r2SCAN+U predicts that Na3Mg2NpO6 (space group C2/m) has a unit cell volume of 283.4 Å³ and a number of formula units Z of 2.
PET-OMat-S (machine-learned potential) predicts that GaGe3C3N (space group #6) has a volume of the unit cell of 96.85 Å³ and a number of formula units Z of 1.
r2SCAN meta-GGA predicts that Ni2BiLiO6 (space group #146) has a unit cell volume (hexagonal axes, Z = 3) of 310.5 Å³.
r2SCAN meta-GGA gives Mo3Li4S5 (space group #2) a volume of the conventional unit cell of 385.9 Å³, a number of atoms in the cell of 24 and a volume per atom of 16.08 Å³.
DFT (PBE) gives Mg7Si4O16H2 (space group #5) a volume of the conventional unit cell of 558.5 Å³ and a number of atoms in the cell of 58.
r2SCAN meta-GGA gives RbBa3N3Te3 (space group #14) a unit cell volume (Z = 2) of 714.6 Å³ and a volume per atom of 35.73 Å³.
r2SCAN meta-GGA predicts that Ca3LaFe8As8 (space group P4/mmm) has a cell volume (Z = 1) of 374.0 Å³.
DFT (PBE) predicts that Sn4LiNaAs4 (space group #10) has a unit cell volume of 256.3 Å³ and a number of formula units Z of 1.
DFT (PBEsol) gives ZnPbSSe (space group #123) a cell volume V of 89.27 Å³, a number of formula units Z of 1 and a volume per atom of 22.32 Å³.
r2SCAN+rVV10 gives Mo2TiHfN4 (space group #12) a conventional cell volume (16 atoms) of 165.8 Å³.
r2SCAN meta-GGA gives PbCrS2 (space group #166) a cell volume (hexagonal axes, 12 atoms) of 263.8 Å³ and a volume per atom of 21.98 Å³.
DFT-LDA predicts that HgCd3SSe3 (space group #6) has a unit cell volume of 216.7 Å³ and a number of formula units Z of 1.
DFT-LDA gives Sn2ReTiS8 (space group #12) a unit cell volume of 503.4 Å³ and a number of formula units Z of 2.
DFT (PBEsol) gives NdAl2BO6 (space group R32) (remark: not the ground state) a unit cell volume (hexagonal axes, 30 atoms) of 290.4 Å³.
DFT (PBEsol) predicts that Zr3C (space group #182) has a volume of the conventional unit cell (8 atoms) of 147.9 Å³.
DFT (PBEsol) gives In3Al3P5Sb (space group P3m1) a cell volume V of 288.9 Å³ and a number of formula units Z of 1.
r2SCAN+rVV10 predicts that ReTl2O2F4 (space group #12) has a volume of the unit cell of 285.7 Å³ and a number of atoms in the cell of 18.
DFT (PBEsol) predicts that L12 Fe3Ni (space group Pm-3m) has a unit-cell volume (4 atoms) of 42.26 Å³.
r2SCAN meta-GGA predicts that KTaSb2O6 (space group Pmm2) has a unit-cell volume of 330.4 Å³, a number of atoms in the cell of 20 and a volume per atom of 16.52 Å³.
r2SCANh predicts that hexagonal sodium antimonide (space group #194) has a unit cell volume of 233.0 Å³ and a number of atoms in the cell of 8.
GFN1-xTB (tight binding) gives ordered Ga0.75Al0.25As (space group #156) a volume of the conventional unit cell of 187.3 Å³, a number of atoms in the cell of 8 and a volume per atom of 23.41 Å³.
r2SCAN meta-GGA gives Mn5CoO4 (space group #99) a volume of the conventional unit cell (Z = 1) of 112.4 Å³.
r2SCAN meta-GGA gives strontium peroxide (space group #63) a volume of the conventional unit cell (12 atoms) of 208.5 Å³.
r2SCAN meta-GGA predicts that Mo2RuNb (space group #123) has a cell volume of 62.74 Å³ and a number of formula units Z of 1.
DFT (PBEsol) gives Sr2NbTiO6 (space group P4/mmm) a conventional cell volume of 124.2 Å³ and a number of atoms in the cell of 10.
HSE06 hybrid DFT predicts that Lu3GeV7WO24 (space group #1) has a cell volume of 419.0 Å³ and a number of atoms in the cell of 36.
PET-OMAD-S (machine-learned potential) gives LiMg14SbO16 (space group P4/mmm) a volume of the unit cell (32 atoms) of 314.9 Å³ and a volume per atom of 9.841 Å³.
r2SCAN meta-GGA predicts that ordered Ir2Si0.25Ge0.75 (space group #6) has a conventional cell volume of 168.7 Å³ and a number of atoms in the cell of 12.
r2SCAN meta-GGA predicts that Ga3ZnCo4 (space group #166) has a unit cell volume (hexagonal axes) of 277.9 Å³ and a number of formula units Z of 3.
r2SCAN meta-GGA predicts that RhInSrO4 (space group #11) has a unit cell volume (28 atoms) of 401.5 Å³.
r2SCAN+rVV10 predicts that HgCu2I5 (space group #1) has a conventional cell volume (8 atoms) of 273.0 Å³.
rev-vdW-DF2 predicts that PbCaBa (space group #129) has a cell volume of 245.1 Å³, a number of atoms in the cell of 6 and a volume per atom of 40.85 Å³.